KAg3Se2 in P-3m1
functional: r2SCAN with independent particles and HSE06's gap, where absorption reaches 1 per μm
remark: by direct transitions alone, 0.40 eV above the indirect gap
absorption onset (α = 1 μm⁻¹): 2.76 eV

InSnF3 in R3m
functional: r2SCAN with independent particles and HSE06's gap, where absorption reaches 1 per μm
remark: by direct transitions alone, 0.36 eV above the indirect gap
absorption onset (α = 1 μm⁻¹): 2.25 eV

GaTeCl in Pnnm, gap: own, wavelength: 589, thickness: 500
functional: r2SCAN+rVV10 with independent particles and r2SCAN+rVV10's gap, where absorption reaches 1 per μm
remark: by direct transitions alone, 0.19 eV above the indirect gap
absorption onset (α = 1 μm⁻¹): 2.72 eV

KZnAs in P6_3/mmc
functional: r2SCAN+rVV10 with independent particles and HSE06's gap, where absorption reaches 1 per μm
absorption onset (α = 1 μm⁻¹): 1.26 eV

Mg2CdMoO6 in R3
functional: r2SCAN with independent particles and HSE06's gap, where absorption reaches 1 per μm
remark: by direct transitions alone, 0.10 eV above the indirect gap
absorption onset (α = 1 μm⁻¹): 3.69 eV

Mg3AsP in R-3
functional: r2SCAN+rVV10 with independent particles and r2SCAN+rVV10's gap, where absorption reaches 1 per μm
absorption onset (α = 1 μm⁻¹): 2.10 eV

ordered chalcopyrite ZnSnP2, gap: HSE06, wavelength: 589, thickness: 500
functional: r2SCAN+rVV10 with independent particles and HSE06's gap, where absorption reaches 1 per μm
absorption onset (α = 1 μm⁻¹): 1.77 eV

Na2AuAs in Cmcm, gap: G0W0, wavelength: 589, thickness: 100
functional: r2SCAN with independent particles and G0W0's gap, where absorption reaches 1 per μm
absorption onset (α = 1 μm⁻¹): 1.23 eV

Cs2SCl5 in P4/mmm, gap: G0W0, wavelength: 589, thickness: 500
functional: r2SCAN+rVV10 with independent particles and G0W0's gap, where absorption reaches 1 per μm
remark: 0.31 eV above the gap
absorption onset (α = 1 μm⁻¹): 2.77 eV

Ba2La3P3H4 in I4/mmm
functional: r2SCAN with independent particles and G0W0's gap, where absorption reaches 1 per μm
absorption onset (α = 1 μm⁻¹): 0.52 eV

NaAs in P2_1/c
functional: an independent-particle absorption spectrum (r2SCAN, shifted to HSE06's gap)
remark: by direct transitions alone, 0.07 eV above the indirect gap
absorption onset (α = 1 μm⁻¹): 1.26 eV

Ca3AsCl3 in Pm-3m, gap: G0W0, wavelength: 589, thickness: 500
functional: r2SCAN with independent particles and G0W0's gap, where absorption reaches 1 per μm
absorption onset (α = 1 μm⁻¹): 3.95 eV

BaInSnH in P3m1
functional: r2SCAN with independent particles and G0W0's gap, where absorption reaches 1 per μm
absorption onset (α = 1 μm⁻¹): 0.86 eV

InAlSb2 in R3m
functional: r2SCAN+rVV10 with independent particles and r2SCAN+rVV10's gap, where absorption reaches 1 per μm
absorption onset (α = 1 μm⁻¹): 1.09 eV

Sr3SnCl8 in I4/mmm
functional: r2SCAN+rVV10 with independent particles and HSE06's gap, where absorption reaches 1 per μm
remark: by direct transitions alone, 0.40 eV above the indirect gap
absorption onset (α = 1 μm⁻¹): 5.06 eV

AlSnSbO6 in P312, gap: HSE06, wavelength: 589, thickness: 500
functional: r2SCAN with independent particles and HSE06's gap, where absorption reaches 1 per μm
absorption onset (α = 1 μm⁻¹): 3.65 eV

Co3As2O6 in I-43m, gap: HSE06, wavelength: 589, thickness: 500
functional: r2SCAN+U with independent particles and HSE06's gap, where absorption reaches 1 per μm
absorption onset (α = 1 μm⁻¹): 3.86 eV

RbAgBr2 in Cmcm
functional: r2SCAN+rVV10 with independent particles and HSE06's gap, where absorption reaches 1 per μm
remark: by direct transitions alone, 0.17 eV above the indirect gap
absorption onset (α = 1 μm⁻¹): 3.34 eV

YTeI in Pmmn, gap: HSE06, wavelength: 589, thickness: 500
functional: r2SCAN with independent particles and HSE06's gap, where absorption reaches 1 per μm
remark: by direct transitions alone, 0.79 eV above the indirect gap
absorption onset (α = 1 μm⁻¹): 2.75 eV

NaCdSb in Pnma
functional: r2SCAN+rVV10 with independent particles and HSE06's gap, where absorption reaches 1 per μm
absorption onset (α = 1 μm⁻¹): 0.90 eV

InTe in R3m
functional: r2SCAN+rVV10 with independent particles and HSE06's gap, where absorption reaches 1 per μm
absorption onset (α = 1 μm⁻¹): 1.27 eV

K2Al2Sb2O7 in P-3m1
functional: r2SCAN with independent particles and HSE06's gap, where absorption reaches 1 per μm
remark: by direct transitions alone, 0.25 eV above the indirect gap
absorption onset (α = 1 μm⁻¹): 4.77 eV

NaCuCO3 in Ibca
functional: r2SCAN+rVV10 with independent particles and HSE06's gap, where absorption reaches 1 per μm
remark: by direct transitions alone, 0.06 eV above the indirect gap
absorption onset (α = 1 μm⁻¹): 3.89 eV

PtSi3P2 in P1
functional: r2SCAN+rVV10 with independent particles and HSE06's gap, where absorption reaches 1 per μm
remark: by direct transitions alone, 0.76 eV above the indirect gap
absorption onset (α = 1 μm⁻¹): 1.78 eV